Simulation summary

1. orthorhombic ordered Cs₂PbCl₂I₁.₅Br₀.₅ (Amm2): BEEF-vdW cell volume V 1309 Å³, number of atoms in the cell 28, volume per atom 46.75 Å³
2. orthorhombic Mg₂Hg₂SSeTe₂ (Cmm2): PET-OMAD-S (machine-learned potential) cell volume V 472.1 Å³, number of formula units Z 2
3. tetragonal Pd₄Ag₂Hg₈Cd₄S₃ (P4̄m2): r²SCAN+rVV10 cell volume V 442.9 Å³, number of atoms in the cell 21, volume per atom 21.09 Å³
4. monoclinic ordered Zn₀.₃₇₅Cd₀.₁₂₅Hg₀.₅Te (Cm): Stillinger-Weber (force field) cell volume V 1011 Å³, number of atoms in the cell 32, volume per atom 31.60 Å³
5. tetragonal Ag₅(PO₄)Te (P4/nmm): r²SCAN+rVV10 cell volume V (Z = 2) 352.4 Å³
6. cubic intermetallic HfRh₃ (Pm3̄m): vdW-DF2 cell volume V 66.20 Å³, number of formula units Z 1, volume per atom 16.55 Å³
7. trigonal cesium silver lead bromide Cs₃Ag₂PbBr₉ (P3̄m1): r²SCAN+rVV10 cell volume V (Z = 1) 502.0 Å³
8. orthorhombic CaLa₂PtAl₃Ge₂ (Amm2): PET-OMat-S (machine-learned potential) cell volume V 398.6 Å³, number of formula units Z 2, volume per atom 22.14 Å³
9. orthorhombic NaVO₂(OH)₂ (Fdd2): DFT (r2SCAN) cell volume V (Z = 8) 703.4 Å³
10. Li2SeO3 (C2/m): optB86b-vdW cell volume V (24 atoms) 329.0 Å³
11. orthorhombic intermetallic Y₂NiGaSn₅ (Amm2): DFT-PBEsol cell volume V 415.8 Å³, number of formula units Z 2, volume per atom 23.10 Å³
12. cubic intermetallic TaCo₄Ir (F4̄3m): DFT (r2SCAN) cell volume V (Z = 4) 295.7 Å³
13. orthorhombic perovskite NaOsO₃: DFT-PBEsol cell volume V 214.7 Å³, number of atoms in the cell 20, volume per atom 10.74 Å³
14. trigonal ordered PbS₀.₂₅Se₀.₂₅Te₀.₅ (P3m1): hybrid DFT (HSE06) cell volume V 312.0 Å³, number of atoms in the cell 8
15. hexagonal ordered Lu₂In₀.₅Ga₀.₅N (P6̄m2): DFT-PBEsol cell volume V (8 atoms) 145.5 Å³, volume per atom 18.18 Å³
16. trigonal calcium mercury iron fluoride CaHgFeF₆ (P3̄1c): PBE+U cell volume V (Z = 2) 281.5 Å³
17. NaCu2SbS4 (I-4): HSE06+D3 cell volume V (Z = 2) 333.9 Å³
18. trigonal niobium molybdenum chromium nitride NbMo₂CrN₄ (P3̄m1): MACE-MPA-0 (machine-learned potential) cell volume V (Z = 1) 79.06 Å³, volume per atom 9.882 Å³
19. orthorhombic intermetallic Fe₃PtPdNi₇ (Pmmm): DFT-PBEsol cell volume V 137.6 Å³, number of formula units Z 1, volume per atom 11.47 Å³
20. trigonal ScBAs₂ (P3m1): MACE-MPA-0 (machine-learned potential) (remark: doubtful: it relaxed to a cell whose proportions differ from the given one's by over 8%) cell volume V 75.59 Å³, number of atoms in the cell 4
21. orthorhombic intermetallic Nb₅Cu (Cmmm): DFT (r2SCAN) cell volume V (12 atoms) 204.2 Å³
22. 1T-TiTe2 (P-3m1): rev-vdW-DF2 cell volume V 79.42 Å³, number of formula units Z 1
23. Ca8ZnCuO10 (R-3m): MACE-MPA-0 (machine-learned potential) cell volume V (hexagonal axes, 60 atoms) 796.0 Å³
24. trigonal V₃Te₄Se₂ (P3m1): HSE06+D3(BJ) cell volume V 202.7 Å³, number of atoms in the cell 9
25. tetragonal intermetallic Hf₂NiAu (P4mm): DFT-PBEsol cell volume V (Z = 1) 68.88 Å³, volume per atom 17.22 Å³
26. ZrO2 (P42/nmc): DFT-PBE cell volume V (Z = 2) 69.30 Å³, volume per atom 11.55 Å³
27. trigonal C₈HF₇N₂ (P3₂): r²SCAN+rVV10 cell volume V (Z = 3) 618.3 Å³
28. cubic ScHO (F4̄3m): r²SCAN+rVV10 cell volume V 116.4 Å³, number of formula units Z 4
29. cubic Li3Bi (Fm-3m): DFT (r2SCAN) cell volume V 300.8 Å³, number of formula units Z 4
30. HfZr2N3 (Cm): DFT (r2SCAN) cell volume V (Z = 4) 285.8 Å³, volume per atom 11.91 Å³
31. orthorhombic strontium scandium indium antimonide Sr₃ScInSb₄ (P2₁2₁2₁): DFT (r2SCAN) cell volume V (Z = 4) 1263 Å³
32. wurtzite InAs (P63mc): r²SCAN+rVV10 cell volume V 112.5 Å³, number of formula units Z 2